{"compound": "Na3Hg3Pb2Sb", "space_group": "P63/mcm", "method": "r²SCAN", "theoretical density [g/cm3]": 8.38, "E_coh [eV/atom]": 1.62, "DOS(EF) [per eV per atom]": 0.281}
{"compound": "GdOI", "space_group": "P4/nmm, tetragonal", "method": "r²SCAN+rVV10", "theoretical density [g/cm3]": 6.90, "energy relative to competing phases [meV atom⁻¹]": -192, "E_coh [eV/atom]": 5.86}
{"compound": "MnAl₂Te₄", "space_group": "I-42m, tetragonal", "method": "r²SCAN", "theoretical density [g/cm3]": 4.60, "energy relative to competing phases [meV atom⁻¹]": 11, "E_coh [eV/atom]": 3.35}
{"compound": "Sr₂Ir₃Zn₁₄", "space_group": "R-3m, rhombohedral", "method": "r²SCAN", "theoretical density [g/cm3]": 8.84, "E_coh [eV/atom]": 2.71, "DOS(EF) [per eV per atom]": 0.49}
{"compound": "Cd3O2Cl2", "space_group": "P21/c", "method": "r²SCAN", "theoretical density [g/cm3]": 5.64, "energy relative to competing phases [meV atom⁻¹]": -5, "E_coh [eV/atom]": 2.95}
{"compound": "double perovskite Ca₂InTaO₆", "method": "r²SCAN", "theoretical density [g/cm3]": 6.28, "energy relative to competing phases [meV atom⁻¹]": -12, "E_coh [eV/atom]": 6.14}
{"compound": "Sc₂Pt₃In", "space_group": "P-3m1, trigonal", "method": "r²SCAN", "theoretical density [g/cm3]": 12.38, "energy relative to competing phases [meV atom⁻¹]": -6, "E_coh [eV/atom]": 5.71, "DOS(EF) [per eV per atom]": 0.47}
{"compound": "Na₄NiOF₄", "space_group": "R3m, rhombohedral", "method": "r²SCAN+U", "theoretical density [g/cm3]": 3.51}